DFT results

1. Bi₂S₂Se (R3̄m): r2SCAN+rVV10 (remark: no self-trapped carrier was found) energy gain on self-trapping of an excess electron 0.00 eV, small electron polaron binding energy on a metal or metalloid site 0.00 eV
2. BiGeLa (Cmcm): r2SCAN+rVV10 magnitude of CQ(Ge) 49.6 MHz, max. NQR freq. (Ge) 8.25 MHz, Bi-site Vzz -84.2 ×10²¹ V/m², EFG asymmetry (Bi) 0.16, magnitude of CQ(Bi) 859 MHz, max. NQR freq. (Bi) 143 MHz
3. Sc5AlN6 (Pmmm): PET-OMAD-S (machine-learned potential) G_VRH 160.4 GPa, modulus of elasticity (Hill average) 381.6 GPa, isotropic Poisson ratio (VRH) 0.189, vL (polycrystal) 9.819 km/s, transverse acoustic velocity vT in polycrystalline form 6.078 km/s, elastic-constant Debye temperature TD 905.5 K
4. 2H-MoTe₂, Re_Mo, at the allowed chemical potentials that minimize its formation energy: r2SCAN+rVV10 with HSE06 band edges formation energy (charge +1, Fermi level at VBM) 0.18 eV, formation energy (charge 0, Fermi level at VBM) 1.07 eV, formation energy (charge -1, Fermi level at VBM) 2.23 eV
5. Al₂H₈Mg (P3̄m1): GW (G0W0@r2SCAN) computed minimum direct band gap 8.04 eV, Z(VBM) 0.79, Z_CBM 0.83
6. Cs2TcBr5F (I4mm): r2SCAN+rVV10 computed band gap 1.99 eV
7. Cl₆Cs₂IrNa (Fm3̄m): DFT-HSE06 volume 28.1 Å³ per atom
8. hexagonal Li₃P (P6₃/mmc), V_P: r2SCAN with HSE06 band edges (remark: further charges may be stable) ε(+/2+) − Ev 0.47 eV, Ec − ε(+/2+) 0.83 eV, ε(0/+) − Ev 1.27 eV, Ec − ε(0/+) 0.04 eV